{"formula": "Ir3Ru3Ti3CdMg2", "sg": "Imm2", "xc": "r²SCAN", "unit-cell volume (Z = 2) [Å³]": 355.5}
{"formula": "InCu2Rh", "sg": "I-4m2", "xc": "HISS", "unit-cell volume [Å³]": 114.4, "number of atoms in the cell": 8, "volume per atom [Å³]": 14.30}
{"formula": "SrTa2O6", "sg": "P-31m", "xc": "GGA-PBEsol", "cell volume V [Å³]": 128.4, "number of formula units Z": 1, "volume per atom [Å³]": 14.26}
{"formula": "Zr3HfO8", "sg": "P-42m", "xc": "GGA-PBEsol", "cell volume V [Å³]": 132.3, "number of formula units Z": 1}
{"formula": "AlGaIn2As4", "sg": "Amm2", "xc": "GGA-PBEsol", "cell volume [Å³]": 406.0, "number of formula units Z": 2}
{"formula": "rock-salt MgSe", "sg": "Fm-3m", "xc": "r²SCAN-L", "unit cell volume [Å³]": 161.2, "number of formula units Z": 4}
{"formula": "MnFeO5P", "sg": "Pnma", "xc": "r²SCAN", "unit-cell volume (32 atoms) [Å³]": 362.2, "volume per atom [Å³]": 11.32}
{"formula": "CuScOS", "sg": "P4/nmm", "xc": "r²SCAN", "cell volume [Å³]": 109.0, "number of atoms in the cell": 8}
{"formula": "CoWO4·H2O", "sg": "C2/c", "xc": "r²SCAN+U", "cell volume (Z = 4) [Å³]": 433.1}
{"formula": "AcO2H2Cl", "sg": "P21/m", "xc": "r²SCAN", "unit cell volume (Z = 2) [Å³]": 175.6}
{"formula": "Ga2AlInO6", "sg": "R3", "xc": "AM05", "cell volume (hexagonal axes) [Å³]": 304.9, "number of formula units Z": 3}
{"formula": "CdAg2SiPo4", "sg": "I-4", "xc": "r²SCAN+rVV10", "conventional cell volume [Å³]": 547.2, "number of atoms in the cell": 16, "volume per atom [Å³]": 34.20}
{"formula": "RuRh4Ni5", "sg": "P3m1", "xc": "r²SCAN", "unit-cell volume [Å³]": 124.0, "number of formula units Z": 1}
{"formula": "B2 ZnTi", "xc": "PET-OMat-S (machine-learned potential)", "volume of the unit cell (Z = 1) [Å³]": 31.14, "volume per atom [Å³]": 15.57}
{"formula": "Ni2PdPtSi2", "sg": "P3m1", "xc": "r²SCAN", "conventional cell volume (6 atoms) [Å³]": 80.31, "volume per atom [Å³]": 13.38}
{"formula": "Ga6InAlSb6As2", "sg": "Imm2", "xc": "GGA-PBE", "volume of the unit cell [Å³]": 936.9, "number of formula units Z": 2}
{"formula": "W2BaKO3N3", "sg": "Cmc21", "xc": "r²SCAN", "unit-cell volume [Å³]": 566.8, "number of formula units Z": 4}
{"formula": "InAuZr", "sg": "F-43m", "xc": "GGA-PBEsol", "unit cell volume (12 atoms) [Å³]": 263.9, "volume per atom [Å³]": 21.99}
{"formula": "RuPd", "sg": "Pm-3m", "xc": "SevenNet-0 (machine-learned potential)", "unit-cell volume (Z = 1) [Å³]": 29.19}
{"formula": "In4NP2As", "sg": "Amm2", "xc": "GFN1-xTB (tight binding)", "unit cell volume [Å³]": 390.0, "number of atoms in the cell": 16}
{"formula": "LiK3GeO4", "sg": "C2", "xc": "r²SCAN", "cell volume V (36 atoms) [Å³]": 597.6}
{"formula": "SnSSe", "sg": "Cm", "xc": "MACE-MPA-0 (machine-learned potential)", "unit cell volume [Å³]": 621.8, "number of atoms in the cell": 24}
{"formula": "LiCuAlGaSe4", "sg": "Ama2", "xc": "GGA-PBEsol", "unit cell volume [Å³]": 705.6, "number of atoms in the cell": 32}
{"formula": "MnNi2", "sg": "P4/mmm", "xc": "r²SCAN", "cell volume V [Å³]": 136.7, "number of atoms in the cell": 12, "volume per atom [Å³]": 11.39}
{"formula": "CaSnCl6", "sg": "P312", "xc": "MACE-MPA-0 (machine-learned potential)", "unit cell volume (8 atoms) [Å³]": 224.0}
{"formula": "RhTaF8", "sg": "P-1", "xc": "r²SCAN+rVV10", "unit cell volume (Z = 2) [Å³]": 272.6}
{"formula": "Mo3Nb", "sg": "P42/mmc", "xc": "HSE06", "unit cell volume [Å³]": 129.4, "number of formula units Z": 2}
{"formula": "SrSi4O9", "sg": "C2", "xc": "MACE-MPA-0 (machine-learned potential)", "unit cell volume (Z = 2) [Å³]": 316.1, "volume per atom [Å³]": 11.29}
{"formula": "Al2In2N3P", "sg": "Pmm2", "xc": "GGA-PBEsol", "cell volume V [Å³]": 118.8, "number of atoms in the cell": 8, "volume per atom [Å³]": 14.85}
{"formula": "In2PdBa", "sg": "Cmcm", "xc": "GGA-PBEsol", "conventional cell volume (Z = 4) [Å³]": 435.6}
{"formula": "Sr2P2O5", "sg": "Immm", "xc": "mBEEF", "unit cell volume (Z = 2) [Å³]": 356.2, "volume per atom [Å³]": 19.79}
{"formula": "strontium pyrotantalate", "sg": "C2/m", "xc": "r²SCAN+D3(BJ)", "cell volume V (Z = 2) [Å³]": 388.8}